Task: estimate the r2SCAN result for triclinic YScTe₂S₂ [P1].
Answer: incompressibility 44 GPa

Measurements on ZnO (wurtzite, P63mc) find a bulk modulus of 144 GPa (Voigt average from measured single-crystal stiffnesses).
Task: estimate the r2SCAN result for cubic ZnO [Pm-3n].
Answer: incompressibility 120 GPa

Task: estimate the r2SCAN result for tetragonal CuZn₃Al₁₂ [P4/mmm].
Answer: incompressibility 93 GPa

Task: estimate the r2SCAN result for orthorhombic Co₂NiPd₆ [Fmmm].
Answer: incompressibility 174 GPa

Task: estimate the PBEsol result for YScTe [P4/nmm].
Answer: incompressibility 75 GPa

Q: What does r2SCAN give for triclinic Ni₇Cu₄Zn [P-1]?
A: The incompressibility is 189 GPa.

Q: What does r2SCAN give for cubic BaInO₃ [Pm-3m]?
A: The incompressibility is 118 GPa.

Task: estimate the r2SCAN result for tetragonal La₅AuAl₁₉ [I4mm].
Answer: incompressibility 77 GPa

Task: estimate the PET-MAD-S 1.6 (machine-learned potential) result for orthorhombic TaRuPtPd [Pmmm].
Answer: incompressibility 227 GPa

Task: estimate the r2SCAN result for orthorhombic Co₂₁Cu₆Al₂₅Ge₂ [Cmmm].
Answer: incompressibility 170 GPa

Q: What does r2SCAN give for MoNi9Al2 [P4/mmm]?
A: The incompressibility is 219 GPa.

Q: What does r2SCAN give for tetragonal CaLa₄Au₅ [P4/mmm]?
A: The incompressibility is 65 GPa.

Task: estimate the r2SCAN result for Ca2HfTaP4 [P2/m].
Answer: incompressibility 96 GPa

Q: What does r2SCAN give for monoclinic Al₂Si₂O₇ [C2/c]?
A: The incompressibility is 146 GPa.

Task: estimate the PBEsol result for tetragonal Mg₂CuAlS₄ [I-42m].
Answer: incompressibility 71 GPa

Q: What does LDA give for tetragonal Hg₂SnPbAs₄ [I-42m]?
A: The incompressibility is 57 GPa.

Task: estimate the r2SCAN result for orthorhombic La₂Mg₄RhIr [Amm2].
Answer: incompressibility 62 GPa

Q: What does r2SCAN give for hexagonal Hf₂N₂Se [P6₃/mmc]?
A: The incompressibility is 169 GPa.

Q: What does r²SCAN+rVV10 give for monoclinic Ag₂CdSiSeS₃ [Pc]?
A: The incompressibility is 59 GPa.

Q: What does r2SCAN give for orthorhombic ZnIn₂O₄ [Pnma]?
A: The incompressibility is 117 GPa.

Q: What does PET-MAD-S 1.6 (machine-learned potential) give for rhombohedral RaPdCl₆ [R-3m]?
A: The incompressibility is 22 GPa.

Task: estimate the r2SCAN result for tetragonal La₂MnAgAs₂O₂ [P-4m2].
Answer: incompressibility 75 GPa

Task: estimate the r²SCAN+rVV10 result for triclinic C₁₁H₁₄N₂OS [P-1].
Answer: incompressibility 12 GPa

Task: estimate the PBEsol result for tetragonal WPt₂Cu [P4/mmm].
Answer: incompressibility 258 GPa